1. Ca2HfZrO6 (R3): G0W0 from r2SCAN (with r2SCAN's spin-orbit coupling added) calculated lowest direct G₀W₀ quasiparticle gap including SOC 7.46 eV, calculated offset of the smallest direct gap above the band gap in G0W0 with SOC 0.08 eV
2. BeAl₂GeN₄ (No. 82): G0W0 from r2SCAN (with r2SCAN's spin-orbit coupling added) calculated lowest direct G₀W₀ quasiparticle gap including SOC 5.16 eV, calculated offset of the smallest direct gap above the band gap in G0W0 with SOC 0.00 eV